DFT results

| formula | symmetry | method | result |
|---|---|---|---|
| SnSSe | I212121, #24 | rSCAN | conventional cell volume (12 atoms) 368.3 Å³; volume per atom 30.70 Å³ |
| SrPbSn2O6 | Imm2, #44 | GGA-PBEsol | cell volume (20 atoms) 268.2 Å³ |
| MgCdSTe | R3m, #160 | HSE06 hybrid DFT | unit cell volume (hexagonal axes, 12 atoms) 345.9 Å³ |
| Be3CuO4 | Amm2, #38 | SevenNet-0 (machine-learned potential) | conventional cell volume 134.7 Å³; number of formula units Z 2 |